We ran r2SCAN meta-GGA on the (001) surface plane of Si<sub>5</sub>TaW<sub>2</sub> (P4/mmm, #123) and found that its work function φ is 4.82 eV.

We ran r2SCAN meta-GGA on the (0001) surface plane of FeSc<sub>6</sub>Te<sub>2</sub> (P-62m, #189) (Sc<sub>3</sub>Fe termination above Sc<sub>3</sub>Te<sub>2</sub>) and found that its work function φ is 3.03 eV.

We ran r2SCAN meta-GGA on the (10-10) surface plane of CSbZr<sub>2</sub> (P6<sub>3</sub>/mmc, #194) and found that its work function φ is 4.15 eV.

When the (001) surface of TiNb5C4 (C2/m) (ending in half a plane of Nb over Nb and C) is calculated with r2SCAN meta-GGA, the work function φ is 3.26 eV.

When the (21-30) surface of Ca2ThF6 (P63/mmc) is calculated with r2SCAN+rVV10, the work function φ is 2.19 eV.

When the (100) surface plane of B<sub>3</sub>Hf<sub>2</sub> (Cmcm, #63) (film thickness 5.2 Å) is calculated with HSE06 hybrid DFT, the work function φ is 4.70 eV.

We ran r2SCAN meta-GGA on the (010) surface plane of In<sub>2</sub>Pt<sub>5</sub> (Cccm, #66) (film thickness 12.2 Å) and found that its work function φ is 4.82 eV.

When the (10-11) surface of C14 ZrAl2 (P63/mmc) (ending in Zr over ZrAl) is calculated with r2SCAN meta-GGA, the work function φ is 3.46 eV.